Computed values

Within r²SCAN, tetragonal Sc2La2As2O (I4/mmm) is found to have a bulk modulus K of 92 GPa.